Calculated properties

Q: What does PET-OMat-S (machine-learned potential) give for ordered FeGa0.25Al0.75 [#47]?
A: The conventional cell volume (8 atoms) is 95.54 Å³.

Q: What does PET-OMAD-S (machine-learned potential) give for MgZn3S2Se2 [C2]?
A: The cell volume V is 345.2 Å³ and the number of formula units Z is 2.

Q: What does MACE-MPA-0 (machine-learned potential) give for SnHgS2 [#2]?
A: The volume of the unit cell (8 atoms) is 205.0 Å³.

Q: What does N12 give for MgGePAs [#160]?
A: The unit-cell volume (hexagonal axes, 12 atoms) is 279.2 Å³.

Q: What does PBE give for CeSi [Cmcm]?
A: The volume of the unit cell is 187.8 Å³ and the number of formula units Z is 4.

Task: estimate the r²SCAN+U result for CaCrO2Br [#12].
Answer: volume of the conventional unit cell (20 atoms) 337.0 Å³

Task: estimate the PET-OMat-S (machine-learned potential) result for Cu2GaAlSe4 [#5].
Answer: conventional cell volume 358.4 Å³ and number of formula units Z 2

Q: What does PBEsol+SOC give for fcc metallic lithium?
A: The cell volume (4 atoms) is 80.26 Å³.